DFT results

With r2SCAN+U+rVV10, we obtain for TlFe2PdBr8 (Cm) a Tl 6s orbital occupancy per atom of 2.0, a VBM-referenced center of mass of the occupied Tl 6s partial DOS of -3.95 eV, a Tl 6p orbital occupancy per atom of 0.8, a Fe 3d orbital occupancy per atom of 6.1, a VBM-referenced center of mass of the occupied Fe 3d partial DOS of -4.94 eV and a Pd 4d orbital occupancy per atom of 8.8. Calculations on KCrV2O7 (P2/c) (for T = 600 K) with r2SCAN+U yield a median speed of heat-carrying phonons along the highest-κ direction of 2.6 km/s and a τ_median of heat carriers along the axis of largest κ of 1.9 ps. With SevenNet-0 (machine-learned potential), we obtain for a (0 0 1)-oriented surface of ZnVO3 (Pnma) (10.1 Å thick film) a surface formation energy of 0.80 J m-2. With r2SCAN+rVV10, we obtain for Rb3TaTe2Se2 (Fmm2) a mean Rb Bader volume of 30.5 Å^3, a mean Ta Bader volume of 17.6 Å^3, a mean Te Bader volume of 55.6 Å^3 and a mean Se Bader volume of 45.1 Å^3. With r2SCAN+rVV10 with HSE06 band edges, we obtain for Sb on the S site (Sb_S) in SbPS4 (P-1) (2i Wyckoff site with reduced coordinates (0.2, 0.87, 0.75)) an emission FWHM at 300 K for electron capture in charge state 0 of 0.43 eV. With mTASK, we obtain for Pb3STe2 (Immm) (+1.5% biaxial strain in the (010) plane) a calculated Eg (direct) of 1.568 eV. Calculations on Ba3Al2F12 (Pnnm) with DFT-r2SCAN yield a u_rms(F) along a at 298 K of 0.119 Å, a u_rms(F) along b at 298 K of 0.122 Å and a F c-axis RMS displacement at 298 K of 0.108 Å. Calculations on N incorporated on the O sublattice (N_O) in Ca2Al2Hf2O9 (Pbcn) (crystallographic site 4c, frac. coords. [0, 0.48, 0.25]) with r2SCAN with HSE06 band edges yield a (+1/0) level relative to the valence band maximum of 1.55 eV, a (+1/0) level's depth below the conduction band minimum of 5.30 eV, a (0/−1) level relative to the valence band maximum of 2.49 eV and a (0/−1) level's depth below the conduction band minimum of 4.35 eV. With r2SCAN with HSE06 band edges, we obtain for the TaGe2–GaN(000-1) interface (remark: this method failed its lab check) an n-type Schottky barrier height of 0.63 eV and a p-type Schottky barrier height of 2.52 eV. With SevenNet-l3i5 (machine-learned potential), we obtain for Mg3BeCd2Se6 (P1) a transverse wave speed cT in a polycrystalline solid of 2.016 km/s and a Debye temperature ΘD from the average sound velocity of 227.5 K. With r2SCAN+rVV10, we obtain for Cs4RuO4 (C2/m) an E_above_hull of 0.0 meV per atom, a cohesive energy (E_coh) of 3.78 eV atom⁻¹ and a calculated density of 5.41 g/cm^3. Calculations on CaSb3 (P-1) with r2SCAN+rVV10 yield a solar-weighted absorptance of an optically thick sample of 47 %, a luminous transmittance of a 10 nm thick film of 15 %, an energy width ΔE of the hyperbolic window of 0.00 eV and an average interband contribution to Im(ε) in the 800–2500 nm range of 12.